According to DFT (r2SCAN), PdAgZn6 in P-6m2 has a reflectance (450 nm) of 57 %, a reflectance (550 nm) of 42 %, a reflectance (633 nm) of 80 % and a reflectance (650 nm) of 82 %.
According to DFT (r2SCAN), CdAl4Sb4S in R3m (remark: signs depend on the cell's orientation) has a second-harmonic coefficient (d33) of -64.8 pm/V, a second-harmonic coefficient (d22) of 40.5 pm/V and a second-harmonic coefficient (d31) of 30.6 pm/V.
At the r²SCAN+rVV10 level, Cs2CaTe2 in Ibam shows a volume of 49 Å³/atom.
According to DFT (PBEsol), AlPO4 in P6422 (biaxially strained by +2% in the (0001) plane) (remark: doubtful) has a hole mass (harmonic mean over directions) of 2.860 m_e.
At the DFT (r2SCAN) level, ScV2Fe9 in R-3m shows a formation energy of 0.0 eV/atom.
According to DFT (r2SCAN), YPd5S in P4/mmm has a mean Bader charge (Y) of 1.76 e, a mean Bader charge (Pd) of -0.26 e and a mean Bader charge (S) of -0.44 e.
According to r²SCANh, Ge15TeO32 in C2 has a calculated band gap of 2.2 eV.
At the DFT (r2SCAN) level, ScHfZr2N in P4/mmm shows a unscreened plasma energy of free electrons of 3.27 eV, a least unscreened plasma energy over polarisations of 2.93 eV, a lowest plasmon of 12.58 eV, a sunlight absorbed by an opaque piece of 45 %, a daylight through a 10 nm film of 33 % and a width of hyperbolic range of 0.00 eV.